Calculations on CuSc2InS4 in Pmma with r2SCAN+rVV10 yield a conventional cell volume (32 atoms) of 640.3 Å³ and a volume per atom of 20.01 Å³. Calculations on InYSc2N4 in Pmm2, no. 25 with PBE yield a conventional cell volume of 119.1 Å³ and a number of formula units Z of 1. With r2SCAN+U, we obtain for Sr4Cu2O7 in C2/m, no. 12 a conventional cell volume of 422.5 Å³, a number of atoms in the cell of 26 and a volume per atom of 16.25 Å³. Calculations on silver copper sulfide in Ima2, no. 46 with vdW-DF-cx yield a conventional cell volume (Z = 8) of 453.1 Å³ and a volume per atom of 18.88 Å³. Calculations on Pt2Cu in C2/c with OFR2 yield a conventional cell volume of 168.4 Å³ and a number of atoms in the cell of 12. With PET-OMat-S (machine-learned potential), we obtain for rock-salt TaC in Fm-3m a conventional cell volume of 89.77 Å³ and a number of formula units Z of 4. Calculations on KBiSe2 in R-3m with r2SCAN yield a conventional cell volume (hexagonal axes, 12 atoms) of 366.8 Å³. Calculations on Ti2Fe2Co2InAl in P-4m2 with r2SCAN yield a conventional cell volume (8 atoms) of 107.6 Å³.